Computed values

formula & space group & functional & result \\
\hline
Mn$_2$Ti$_3$O$_8$ (manganese titanium oxide) & #12 & r2SCAN+U & phonon entropy S$_{ph}$(100 K) 52 J/(mol K); phonon entropy S$_{ph}$(200 K) 150 J/(mol K); phonon entropy S$_{ph}$(298 K) 238 J/(mol K); phonon entropy S$_{ph}$(600 K) 432 J/(mol K); phonon entropy S$_{ph}$(1000 K) 589 J/(mol K) \\
angelellite (Fe4O3(AsO4)2) & P-1 & r2SCAN+U & phonon entropy S$_{ph}$(50 K) 14 J/(mol K); phonon entropy S$_{ph}$(100 K) 63 J/(mol K); phonon entropy S$_{ph}$(200 K) 189 J/(mol K); phonon entropy S$_{ph}$(298 K) 299 J/(mol K); phonon entropy S$_{ph}$(600 K) 547 J/(mol K); phonon entropy S$_{ph}$(1000 K) 751 J/(mol K) \\
Zr$_3$Zn$_3$C (zirconium zinc carbide) & #227 & r2SCAN meta-GGA & phonon entropy S$_{ph}$(50 K) 14.7 J/(mol K); phonon entropy S$_{ph}$(100 K) 63.0 J/(mol K); phonon entropy S$_{ph}$(200 K) 149.1 J/(mol K); phonon entropy S$_{ph}$(298 K) 209.3 J/(mol K); phonon entropy S$_{ph}$(600 K) 324.8 J/(mol K); phonon entropy S$_{ph}$(1000 K) 412.3 J/(mol K) \\
Y$_4$PtGa$_{12}$ intermetallic & #229 & r2SCAN meta-GGA & phonon entropy S$_{ph}$(50 K) 66 J/(mol K); phonon entropy S$_{ph}$(100 K) 223 J/(mol K); phonon entropy S$_{ph}$(200 K) 466 J/(mol K); phonon entropy S$_{ph}$(298 K) 624 J/(mol K); phonon entropy S$_{ph}$(600 K) 915 J/(mol K); phonon entropy S$_{ph}$(1000 K) 1130 J/(mol K) \\